First-principles data

hexagonal Ti(101̄0) on trigonal SnS₂(0001) by r2SCAN+rVV10 => shortest nearest-neighbor distance across the interface 2.29 Å, interfacial dipole energy -2.07 eV
Sc₂PdGe₃ in Cm, no. 8 by r2SCAN meta-GGA => mean imaginary dielectric constant ε₂ due to interband transitions at wavelengths of 800 to 2500 nm 44
LaNi₂Ir in R3̄m, no. 166 by r2SCAN meta-GGA => V_zz at the La nucleus -12.7 ×10²¹ V/m², lanthanum electric field gradient (EFG) asymmetry parameter 0.00, magnitude of the La quadrupole coupling constant 63.1 MHz, maximum lanthanum nuclear quadrupole resonance (NQR) frequency 13.5 MHz, V_zz at the Ni nucleus -0.58 ×10²¹ V/m², nickel electric field gradient (EFG) asymmetry parameter 0.00
C₁₂H₂₈N₂O₄Pd in P1̄, no. 2 by r2SCAN with spin–orbit coupling => energy separation of the spin-split valence bands 0.00 meV, α (VB spin splitting) 0.00 eV Å, conduction-band spin splitting 0.00 meV, linear spin-splitting coefficient of the conduction band 0.00 eV Å